When SeV₂ (P4/nmm) (uniaxial ε_[001] = +2.4%, ε_⊥ = 0) is calculated with DFT-LDA, the computed band-gap energy is 0.00 eV.
When AgCl₄Nd (I4₁/a) is calculated with hybrid DFT (HSE06) (remark: 4f levels left out), the computed band-gap energy is 4.72 eV.
We ran r2SCAN+rVV10 on MgO₆SnZr₂ (Pc) and found that its computed band-gap energy is 1.13 eV.
We ran hybrid DFT (HSE06) on LiSbO3 (Pnna) and found that its computed band-gap energy is 4.28 eV.
We ran hybrid DFT (HSE06) on GaHfLiPt (F4̄3m) and found that its computed band-gap energy is 1.82 eV.
We ran DFT (r2SCAN) on HfIn₄Ta (P4/mmm) ((001) in-plane biaxial strain of -1%) and found that its computed band-gap energy is 0.00 eV.
We ran r2SCAN+rVV10 on P₂Ra₃S₈ (P3̄m1) and found that its computed band-gap energy is 2.40 eV.
When Cs₃GeSe₃ (C2/c) is calculated with hybrid DFT (HSE06), the computed band-gap energy is 2.56 eV.
We ran r2SCAN+rVV10 on CaCl₄KRb (I4mm) and found that its computed band-gap energy is 5.48 eV.
We ran MN12-SX on Ba₂CuPtSb₂ (P6̄m2) and found that its computed band-gap energy is 0.00 eV.
When Cl₂F₂K₂Ni (C2/m) is calculated with hybrid DFT (HSE06), the computed band-gap energy is 4.92 eV.
We ran DFT-LDA on Cu3Al (P63/mmc) and found that its computed band-gap energy is 0.00 eV.